{"compound": "orthorhombic Rb2CaCdP2", "space_group": "Ibam", "method": "r²SCAN+rVV10", "computed smallest valence-to-conduction band separation at the same k-point [eV]": 1.75}
{"compound": "orthorhombic Sr3AgF7", "space_group": "Cmcm", "method": "HSE06", "computed smallest valence-to-conduction band separation at the same k-point [eV]": 4.31, "computed fundamental gap including spin–orbit effects [eV]": 4.26}
{"compound": "AcMgAgP2", "space_group": "P3m1", "method": "HSE06", "computed smallest valence-to-conduction band separation at the same k-point [eV]": 1.99, "computed fundamental gap including spin–orbit effects [eV]": 1.35, "computed direct band gap with SOC [eV]": 1.96}
{"compound": "tetragonal Tl2CaFeF6", "space_group": "I4/mmm", "method": "r²SCAN+U", "computed smallest valence-to-conduction band separation at the same k-point [eV]": 2.04, "computed fundamental gap including spin–orbit effects [eV]": 1.74}
{"compound": "orthorhombic CsZnScTe2Se", "space_group": "Cmcm", "method": "HSE06", "computed smallest valence-to-conduction band separation at the same k-point [eV]": 1.82, "computed fundamental gap including spin–orbit effects [eV]": 1.63, "computed direct band gap with SOC [eV]": 1.63}
{"compound": "tetragonal MnGaBr2F", "space_group": "P4/mmm", "method": "HSE06", "computed smallest valence-to-conduction band separation at the same k-point [eV]": 2.58}
{"compound": "rhombohedral CuFeO3", "space_group": "R-3", "method": "HSE06", "computed smallest valence-to-conduction band separation at the same k-point [eV]": 1.61}
{"compound": "triclinic C2H10Ga2Ge4N2O12", "space_group": "P-1", "method": "HSE06", "computed smallest valence-to-conduction band separation at the same k-point [eV]": 5.75, "computed fundamental gap including spin–orbit effects [eV]": 5.67}
{"compound": "monoclinic ordered Sn0.5Ge0.5Te", "space_group": "Pm", "method": "r²SCAN+rVV10", "computed smallest valence-to-conduction band separation at the same k-point [eV]": 0.14, "computed fundamental gap including spin–orbit effects [eV]": 0.00}
{"compound": "Cd2Zn2TeSe3", "space_group": "C2", "method": "HSE06", "computed smallest valence-to-conduction band separation at the same k-point [eV]": 1.73}
{"compound": "trigonal Ra4CuAsS3", "space_group": "P-3m1", "method": "HSE06", "computed smallest valence-to-conduction band separation at the same k-point [eV]": 1.07, "computed fundamental gap including spin–orbit effects [eV]": 1.01}
{"compound": "monoclinic KLiFeCl4", "space_group": "P2_1", "method": "r²SCAN+U+rVV10", "computed smallest valence-to-conduction band separation at the same k-point [eV]": 3.22}
{"compound": "tetragonal Zn2GeSiAs4", "space_group": "I-4", "method": "HSE06", "computed smallest valence-to-conduction band separation at the same k-point [eV]": 1.52}
{"compound": "monoclinic Cs2K2IrO6", "space_group": "C2/m", "method": "HSE06", "computed smallest valence-to-conduction band separation at the same k-point [eV]": 1.43}
{"compound": "Cs2Co2Mo3O12", "space_group": "P212121", "method": "HSE06", "computed smallest valence-to-conduction band separation at the same k-point [eV]": 3.98}
{"compound": "orthorhombic Ba4PtTi2O10", "space_group": "Cmce", "method": "r²SCAN", "computed smallest valence-to-conduction band separation at the same k-point [eV]": 2.43, "computed fundamental gap including spin–orbit effects [eV]": 2.32}
{"compound": "orthorhombic WO3", "space_group": "Pbcn", "method": "GW (G0W0 from r²SCAN)", "computed smallest valence-to-conduction band separation at the same k-point [eV]": 3.13, "QP renormalization factor Z_VBM": 0.73, "CBM quasiparticle weight Z": 0.79, "computed fundamental gap including spin–orbit effects [eV]": 3.05, "computed direct band gap with SOC [eV]": 3.05, "measured": "WO3 (P21/c): smallest direct gap 3.5 eV (direct optical gap, photoelectrochemical), band gap 2.6 eV (bulk)"}
{"compound": "triclinic CsAg2MoBr8", "space_group": "P-1", "method": "HSE06", "computed smallest valence-to-conduction band separation at the same k-point [eV]": 0.44}
{"compound": "monoclinic MgZn2Al3Sb3Te3", "space_group": "P2_1", "method": "r²SCANh", "computed smallest valence-to-conduction band separation at the same k-point [eV]": 2.41, "mass per unit volume [g cm⁻³]": 4.58, "E_hull (compound itself excluded from the hull) [meV atom⁻¹]": 28}
{"compound": "monoclinic CsRb(NO3)2", "space_group": "C2/c", "method": "HSE06", "computed smallest valence-to-conduction band separation at the same k-point [eV]": 5.20, "computed fundamental gap including spin–orbit effects [eV]": 5.20}
{"compound": "Pb2RhF7", "space_group": "P21/c", "method": "HSE06", "computed smallest valence-to-conduction band separation at the same k-point [eV]": 3.91, "computed fundamental gap including spin–orbit effects [eV]": 3.79, "computed direct band gap with SOC [eV]": 3.79}
{"compound": "triclinic K2UCl6", "space_group": "P-1", "method": "HSE06", "computed smallest valence-to-conduction band separation at the same k-point [eV]": 3.25}
{"compound": "tetragonal Pr2ReO5", "space_group": "I4/m", "method": "r²SCAN", "remark": "4f levels left out", "computed smallest valence-to-conduction band separation at the same k-point [eV]": 1.30, "computed fundamental gap including spin–orbit effects [eV]": 1.15, "computed direct band gap with SOC [eV]": 1.15}
{"compound": "orthorhombic Sn3O2F2", "space_group": "Pnma", "method": "r²SCAN+rVV10", "computed smallest valence-to-conduction band separation at the same k-point [eV]": 2.48, "computed fundamental gap including spin–orbit effects [eV]": 2.34}